First-principles data

antiperovskite Sc3TlC; r²SCAN + SOC (remark: The undoped crystal's own electrons and holes change the coefficient by 10 μV/K or more up to 10²⁰ per cm³ at 300 K, up to 10²⁰ at 600 K and up to 10²¹ at 900 K, and the second set's often at heavier doping and lower temperature too. Those values, of which some even have their sign reversed, hang on the overlap, and on giving electrons and holes the same relaxation time. r2SCAN can close a real gap. HSE06 gives these bands no gap); undoped Seebeck coefficient α at 300 K (scattering rate ∝ DOS): 21 μV/K; undoped Seebeck coefficient α at 600 K (scattering rate ∝ DOS): 19 μV/K; undoped Seebeck coefficient α at 900 K (scattering rate ∝ DOS): 21 μV/K
C2 Pb1 Th3 (P63/mmc, no. 194); r2SCAN; average volume per atom: 23.7 Å3/atom